tetragonal La2Pd4AlSi3 (P-4m2) / r²SCAN / stiffness matrix element C11: 190 GPa / stiffness matrix element C12: 74.8 GPa / stiffness matrix element C13: 105 GPa / stiffness matrix element C33: 169 GPa / stiffness matrix element C44: 63.7 GPa / stiffness matrix element C66: 29.3 GPa
monoclinic AgZnAl4 (C2/m) / r²SCAN / absorptive part of the interband relative permittivity at 3 eV: 13 / absorptive part of the interband relative permittivity at 5 eV: 2.0
orthorhombic CaLaPd2Ge4 (Amm2) / r²SCAN / absorptive part of the interband relative permittivity at 0.5 eV: 54 / absorptive part of the interband relative permittivity at 0.75 eV: 37 / absorptive part of the interband relative permittivity at 1 eV: 23 / absorptive part of the interband relative permittivity at 1.25 eV: 16 / absorptive part of the interband relative permittivity at 1.5 eV: 13 / absorptive part of the interband relative permittivity at 2 eV: 13
orthorhombic BaSnSi2O6 (Cmcm), positive charge carriers (holes) / r2SCAN with spin–orbit coupling (remark: The holes are so heavy that they may hop rather than move in bands, which the calculation assumes) / maximum PF/τ at 300 K: 13 ×10¹⁰ W/(m K² s) / maximum PF/τ at 600 K: 22 ×10¹⁰ W/(m K² s) / maximum PF/τ at 900 K: 25 ×10¹⁰ W/(m K² s)
baddeleyite-type HfO2, nearest-neighbor Va_O–Sr_Hf pair / HSE06 / total magnetic moment in charge state 0: 0 Bohr magnetons / total magnetic moment in charge state -1: 1 Bohr magnetons / total magnetic moment in charge state -2: 0 Bohr magnetons
hexagonal Pd2Ge (P-62m), Ag substituting for Pd (11-fold site), 16.7% Ag / WC / N(E) within ~0.4 eV of EF: 0.194 states/eV per atom
trigonal TlNpVBr6 (P-31c) / r2SCAN+U+rVV10 / energy above the convex hull: 76 meV atom⁻¹ / density ρ: 5.21 g/cm^3 / formation enthalpy with spin-orbit coupling: -1.375 eV/atom
Cs2LiGdI6 (Fm-3m) / r2SCAN+rVV10 / valence-band effective DOS at 300 K: 2.4e+20 per cm³ / energy separation to the next valence band of the same spin: 0.00 eV / energy spacing ΔE between the α- and β-spin valence-band tops: 0.01 eV
orthorhombic MgPt4Cu3 (Pmma) / r²SCAN / absorption cross section per unit volume of a small sphere in water from 400 to 700 nm: 17 μm²/μm³ / absorption cross section per unit volume of a small sphere in water from 700 to 1350 nm: 4.6 μm²/μm³
orthorhombic MoPt2Ge2Si (Pmc2_1) / r²SCAN / partial DOS of Mo 4d states at EF per eV and Mo atom: 0.48 / partial DOS of Pt 5d states at EF per eV and Pt atom: 0.14 / partial DOS of Ge 4s states at EF per eV and Ge atom: 0.041 / partial DOS of Ge 4p states at EF per eV and Ge atom: 0.13 / partial DOS of Si 3p states at EF per eV and Si atom: 0.084
ScMnCl5 (C2/c), spins up-down-up-down / HSEsol / maximum site-projected spin moment: 4.274 Bohr magnetons / energy relative to the solution from a ferromagnetic initial guess: -2.124 meV per Mn atom
tetragonal LaYCu2O2Se2 (P4mm), n-type carriers / HSE06 with spin–orbit coupling / maximum PF/τ at 300 K: 6.3 ×10¹⁰ W/(m K² s) / maximum PF/τ at 600 K: 20 ×10¹⁰ W/(m K² s) / maximum PF/τ at 900 K: 38 ×10¹⁰ W/(m K² s)